{"formula": "La2O2Te", "sg": "I4/mmm, #139", "case": "(103) surface", "xc": "r²SCAN+rVV10", "remark": "about 2.0 eV more on a face of like energy", "surface semilocal EA [eV]": 1.81, "surface ionization potential (semilocal DFT) [eV]": 4.26}
{"formula": "barium aluminum ruthenium oxide Ba5AlRu2O11", "sg": "Pnma, #62", "xc": "r2SCAN", "E_form [eV per atom]": -2.54}